We ran r²SCAN+D3(BJ) on GeC (P42/mnm) and found that its volume of the conventional unit cell (Z = 4) is 99.10 Å³ and its volume per atom is 12.39 Å³.

When La₂NiPtO₆ (P2₁/c) is calculated with MACE-MPA-0 (machine-learned potential), the volume of the conventional unit cell is 257.0 Å³, the number of atoms in the cell is 20 and the volume per atom is 12.85 Å³.

We ran r²SCAN+U+rVV10 on VO(HCO₂)₂ (P42₁2) and found that its volume of the conventional unit cell is 250.2 Å³ and its number of atoms in the cell is 20.

When CaAgSb (Pnma) is calculated with DFT-r2SCAN, the volume of the conventional unit cell (Z = 4) is 299.6 Å³.

When K₂Mn₃Si₅O₁₄ (P1̄) is calculated with PBE+U, the volume of the conventional unit cell is 323.8 Å³ and the number of formula units Z is 1.

We ran DFT-r2SCAN on RbPd₂O₄ (P2/m) and found that its volume of the conventional unit cell (Z = 2) is 229.9 Å³ and its volume per atom is 16.42 Å³.

When Ti₄GaAlN₂ (P6̄m2) is calculated with PET-OMat-S (machine-learned potential), the volume of the conventional unit cell is 105.7 Å³, the number of formula units Z is 1 and the volume per atom is 13.22 Å³.

We ran DFT (LDA) on TaW₇ (P4/mmm) and found that its volume of the conventional unit cell (Z = 1) is 124.2 Å³.

When Ti7V2TlSnC8 (P3m1) is calculated with DFT-r2SCAN, the volume of the conventional unit cell is 220.4 Å³ and the number of formula units Z is 1.

We ran r²SCAN+rVV10 on Mn₃FeGe₂F₁₂ (C2) and found that its volume of the conventional unit cell is 489.9 Å³ and its number of atoms in the cell is 36.

We ran DFT-PBEsol on SrPb2Te3 (P-3m1) and found that its volume of the conventional unit cell (6 atoms) is 207.2 Å³ and its volume per atom is 34.53 Å³.

We ran PET-OMat-S (machine-learned potential) on Rb₂K₂HgP₂ (R3̄m) and found that its volume of the conventional unit cell (hexagonal axes) is 817.2 Å³ and its number of atoms in the cell is 21.

When Nb₄Mn₄Ni₄Tl₃Ga (P4̄3m) is calculated with DFT-r2SCAN (remark: not the ground state; doubtful), the volume of the conventional unit cell (Z = 1) is 247.8 Å³.

We ran MACE-MPA-0 (machine-learned potential) on ScCuS₂O₈ (C2/m) (remark: doubtful: it relaxed to a cell whose proportions differ from the given one's by over 8%) and found that its volume of the conventional unit cell is 392.9 Å³, its number of formula units Z is 2 and its volume per atom is 16.37 Å³.

We ran DFT-PBEsol on RhPdAg4 (Pmmm) and found that its volume of the conventional unit cell is 94.20 Å³ and its number of formula units Z is 1.

We ran DFT-PBEsol on Cu4Cd2SiGeS8 (Pm) and found that its volume of the conventional unit cell is 303.9 Å³, its number of formula units Z is 1 and its volume per atom is 18.99 Å³.

When IrGaGe (F4̄3m) is calculated with DFT-r2SCAN, the volume of the conventional unit cell is 205.1 Å³, the number of atoms in the cell is 12 and the volume per atom is 17.09 Å³.

When Rb₂AcF₅ (Cmcm) is calculated with PBE0, the volume of the conventional unit cell is 648.3 Å³ and the number of atoms in the cell is 32.

When Zr₂V₃Pb₄ (P6₃/mcm) is calculated with DFT-PBE, the volume of the conventional unit cell (Z = 2) is 386.8 Å³.

We ran MACE-MPA-0 (machine-learned potential) on magnesium antimonate (P4₂/mnm) and found that its volume of the conventional unit cell is 207.8 Å³, its number of formula units Z is 2 and its volume per atom is 11.54 Å³.

When YBi₂SbTe₆ (F222) is calculated with r²SCAN+rVV10, the volume of the conventional unit cell (Z = 8) is 2856 Å³.

We ran DFT-PBEsol on NbTi₃O₈ (Pmm2) and found that its volume of the conventional unit cell is 207.5 Å³, its number of atoms in the cell is 12 and its volume per atom is 17.29 Å³.

When Cs₃Cl₂Br (P3̄m1) is calculated with PET-OMAD-S+D3(BJ) (machine-learned potential), the volume of the conventional unit cell is 242.0 Å³ and the number of atoms in the cell is 6.

We ran r²SCAN+D4 on ZnGa₂Se₃S (Cm) and found that its volume of the conventional unit cell is 319.8 Å³ and its number of atoms in the cell is 14.